Computed values

Formula	Symmetry	Case	Functional	Remark	Result
Lu₂MoO₆	I4̄2m	-	r2SCAN	-	lowest optical phonon at the zone centre (negative if imaginary) 73.00 cm⁻¹
MgTlInCl₄	Cm	-	PBEsol	-	hole mass (harmonic mean over directions) 1.325 m_e; shear modulus (Hill average) 9.36 GPa; Young's modulus (Hill average) 23.28 GPa; highest zone-centre vibration of the computed cell 284.6 cm⁻¹; energy of mixing from MgTl2Cl4 and MgIn2Cl4 in the C2/m structure 1.479 meV/atom; Poisson's ratio (Hill average) 0.243
RbLiBr₂	Immm	-0.75% [100] uniaxial strain	PBEsol	-	energy relative to the unstrained cell 0.123 meV/atom; uniaxial stress, positive in tension -0.173 GPa
CaBi₂Te₄	R3̄m	calculated at 300 K	r²SCAN+rVV10	-	median free path (heat carriers) 28 nm; median speed (heat carriers) 1.3 km/s; median lifetime (heat carriers) 21 ps
Be2Zr	P6/mmm	-	LDA	-	formation energy -0.1 eV/atom
Na4OsN3	Cc	-	r2SCAN	-	volume 16 Å³/atom
Co₂Ga	Pnma	-	r2SCAN	-	mean Bader charge (Co) -0.08 e; mean Bader charge (Ga) 0.16 e
Rb₂SnTe₂Se	P1̄	-	r²SCAN+rVV10 shifted to the HSE06 gap	-	refractive index at 589 nm (at 15° from a) 2.25; refractive index at 589 nm (at 35° from c) 2.45; refractive index at 589 nm (at 35° from b) 2.64
CaIrZnGe₂	I4̄m2	Ir-193 Mossbauer data	r2SCAN	-	isomer shift against Ir metal (Ir) -0.40 mm/s
Mg7Bi	P-6m2	-	r2SCAN	-	volume 23 Å³/atom
Mg₆RhGa₂	P6̄2m	-	r2SCAN	-	calculated band gap 0.0 eV
IrSbP	P2₁/c	-	PBEsol	-	lowest optical phonon at the zone centre (negative if imaginary) 97.41 cm⁻¹
a-Ta₂O₅-TiO₂-Bi₂O₃ (36.1 mol% TiO₂ and 4.1 mol% Bi₂O₃, balance Ta₂O₅)	-	-	r2SCAN	a learned potential made the glass	static dielectric constant 20.944
Sr2TiSnO6	Fm-3m	-	AM05	-	bulk modulus 167 GPa
Hg₂NbBr₅	I4mm	-	r²SCAN+rVV10	-	calculated band gap 0.0 eV
AuSn(101̄1)/YNiBi(110) stack	-	-	r²SCAN+rVV10	this method failed a lab check: work of separation	work of separation 1.75 J/m²
LiGaSi₂O₆ clinopyroxene	C2/c	-	r2SCAN	-	hole mass (along c) 2.9 m_e; hole mass (along b) 3.2 m_e; hole mass (normal to the bc plane) 28 m_e
Mg2SiO4	Fd-3m	Al on Si's site	r²SCAN with HSE06 band edges	further charges may be stable	transition level above valence band (0/-1) 2.00 eV; transition level below conduction band (0/-1) 4.98 eV
BiAsO₃	P2₁/c	(001)-oriented surface	r²SCAN+D4	-	surface energy 0.3 J/m2
Pb₂FeOsO₆	I4mm	-	HSE06	-	calculated band gap 1.7 eV
Ca₃Mn(SO₄)₂(OH)₆·3H₂O	P6₃/mmc	-	r²SCAN+U	-	rms displacement at 298 K (S, c) 0.074 Å; rms displacement at 298 K (S, perpendicular to c) 0.089 Å; rms displacement at 298 K (O, c) 0.100 Å; rms displacement at 298 K (O, perpendicular to c) 0.122 Å
Ag2AuNpO6	C2/m	-	r2SCAN	-	electron effective mass 2.00 m_e
YRhIn₅	P4/mmm	-	r2SCAN	-	width of hyperbolic range 0.00 eV; mean interband ε2 from 800 to 2500 nm 29
Ga0.867Mn0.133Sb	F-43m	random alloy	r²SCAN+rVV10	-	mixing energy 8.1 meV/atom; interaction parameter 0.140 eV per shared site; net spin moment 0.27 μB/atom; density 5.51 g/cm³; volume above Vegard's law 0.1 %
YCo₂RuC	P4/mmm	-	r2SCAN	-	shear modulus 89.2 GPa; Young's modulus 228 GPa; Poisson ratio 0.28; density 8.27 g/cm³; hydrostatic bulk modulus 171 GPa; universal anisotropy index 0.27
Ti₄Pd₅Ag	P4/mmm	-	r2SCAN	-	resistivity times mean free path along worst axis 15.2 ×10⁻¹⁶ Ω m²
Ca₂Pd₃Ga₉	C2/c	-	r2SCAN	-	mean Bader charge (Ca) 1.32 e; mean Bader charge (Pd) -0.95 e; mean Bader charge (Ga) 0.02 e
ScZrRuCu	F4̄3m	-	r2SCAN	-	permittivity at 633 nm (ε1) -1.1; permittivity at 633 nm (ε2) 18
TlOCl	Pmmn	-	HSE06	-	calculated layer band gap 2.22 eV
LaNiPt	P6̄m2	-	r2SCAN	-	plasma frequency 2.81 eV; rms Fermi velocity 3.85 ×10⁵ m/s; resistivity times mean free path 27.0 ×10⁻¹⁶ Ω m²; lowest plasma frequency 2.67 eV; highest plasma frequency 3.07 eV; resistivity times mean free path along best axis 23.2 ×10⁻¹⁶ Ω m²
CsNa₂Cu₂Cl₆	P1̄	-	r²SCAN+rVV10	-	volume 27 Å³/atom
NbVSn	I4mm	-	r2SCAN	-	resistivity times mean free path along worst axis 20.7 ×10⁻¹⁶ Ω m²; spin polarisation of current 21 %